Simulation summary

formula & space group & method & remark & result \\
\hline
trigonal Ti$_{3}$S$_{4}$ & P$\bar{3}$m1, trigonal & rev-vdW-DF2 & - & unit-cell volume 114.6 Å³; number of formula units Z 1 \\
tetragonal Hg$_{4}$BrF & I4mm, tetragonal & r2SCAN+rVV10 & - & unit-cell volume 385.0 Å³; number of formula units Z 2; volume per atom 32.08 Å³ \\
Sr4SiGeO8 & F222 & rigid-ion Morse (force field) & - & unit-cell volume 904.6 Å³; number of formula units Z 4 \\
hexagonal SrAuBi & P6$_{3}$mc, hexagonal & r²SCAN & - & unit-cell volume 179.8 Å³; number of formula units Z 2; volume per atom 29.96 Å³ \\
monoclinic Ga$_{3}$Al$_{4}$P$_{2}$As$_{5}$ & Cm, monoclinic & GGA-PBEsol & - & unit-cell volume 617.8 Å³; number of formula units Z 2; volume per atom 22.07 Å³ \\
cubic HoTl$_{3}$ & Pm$\bar{3}$m, cubic & PET-OMat-S (machine-learned potential) & - & unit-cell volume (4 atoms) 108.1 Å³ \\
tetragonal Ti$_{2}$PtAu & I4/mmm, tetragonal & r²SCAN & - & unit-cell volume (Z = 2) 128.2 Å³ \\
rhombohedral Ga$_{7}$N$_{2}$P$_{4}$As & R3m, rhombohedral & GFN1-xTB (tight binding) & - & unit-cell volume (hexagonal axes, Z = 3) 844.0 Å³; volume per atom 20.09 Å³ \\
orthorhombic KFeHf$_{2}$O$_{6}$ & Amm2, orthorhombic & PET-OMat-S (machine-learned potential) & not the ground state & unit-cell volume (20 atoms) 280.5 Å³ \\
orthorhombic SrTa$_{2}$O$_{6}$ & Amm2, orthorhombic & r²SCAN & - & unit-cell volume 1232 Å³; number of atoms in the cell 90 \\
orthorhombic ZrPd$_{6}$Pt$_{2}$ & Immm, orthorhombic & PET-OMat-S (machine-learned potential) & - & unit-cell volume (Z = 2) 284.6 Å³ \\
cubic LiCa$_{4}$B$_{3}$N$_{6}$ & Im$\bar{3}$m, cubic & r2SCAN0 & - & unit-cell volume (28 atoms) 355.4 Å³ \\
monoclinic HfGeBr$_{6}$ & C2/m, monoclinic & r2SCAN+rVV10 & - & unit-cell volume (Z = 2) 486.4 Å³ \\
monoclinic Ta$_{5}$W$_{5}$Mo$_{2}$ & C2/m, monoclinic & r²SCAN & - & unit-cell volume (Z = 2) 398.4 Å³ \\
BeZn4S3Te2 & R3m & GGA-PBEsol & - & unit-cell volume (hexagonal axes) 646.3 Å³; number of formula units Z 3 \\
monoclinic Mg$_{2}$GaPN$_{4}$ & Pc, monoclinic & r²SCAN & - & unit-cell volume (16 atoms) 176.0 Å³ \\
Hf3ZrSi4S4 & I4mm & GGA-PBE & - & unit-cell volume 404.9 Å³; number of formula units Z 2; volume per atom 16.87 Å³ \\
hexagonal NbReS$_{2}$Te$_{2}$ & P$\bar{6}$m2, hexagonal & rev-vdW-DF2 & - & unit-cell volume (6 atoms) 132.0 Å³; volume per atom 22.00 Å³ \\
monoclinic CaMgV$_{2}$O$_{7}$ & C2, monoclinic & HSE06 & - & unit-cell volume (22 atoms) 291.7 Å³ \\
Ti5NbC3 & P31m & SCAN+rVV10 & - & unit-cell volume 118.8 Å³; number of formula units Z 1 \\
orthorhombic Nb$_{2}$O$_{5}$ & Pmmn, orthorhombic & GGA-PBEsol & - & unit-cell volume 194.6 Å³; number of atoms in the cell 14 \\
Ga3AlN2As2 & Cm & PET-MAD-S 1.6 (machine-learned potential) & - & unit-cell volume (16 atoms) 259.8 Å³ \\
tetragonal RbKCd$_{2}$As$_{2}$ & P4mm, tetragonal & r²SCAN & - & unit-cell volume 172.2 Å³; number of formula units Z 1 \\
cubic KIrCdH$_{6}$ & F$\bar{4}$3m, cubic & vdW-DF3-opt2 & - & unit-cell volume 379.8 Å³; number of atoms in the cell 36 \\